- YAgGe2 in P21/m: DFT (r2SCAN) unscreened free-electron (Drude) plasma energy 2.78 eV, smallest principal value of unscreened ħω_p 2.61 eV, lowest plasmon frequency 14.42 eV, solar absorptivity of the opaque material 43 %, visible light transmittance of a 10 nm film 18 %, hyperbolic bandwidth 0.00 eV
- LiBaMg2AlSi3O10F2 in P1: hybrid DFT (HSE06) theoretical direct band gap 6.36 eV, theoretical Eg (with SOC) 6.32 eV
- CO2 in Pa-3: r2SCAN+rVV10 EFG tensor eigenvalue Vzz for C -3.60 ×10²¹ V/m², carbon electric field gradient (EFG) asymmetry parameter 0.00, EFG tensor eigenvalue Vzz for O 7.36 ×10²¹ V/m², oxygen electric field gradient (EFG) asymmetry parameter 0.00, magnitude of e²qQ/h at the O site 4.56 MHz, highest nuclear quadrupole resonance frequency of oxygen 1.37 MHz
- V2InO6 in C2/m: PET-OMat-S (machine-learned potential) (remark: without LO-TO splitting) highest-frequency Γ mode without LO–TO splitting 757 cm⁻¹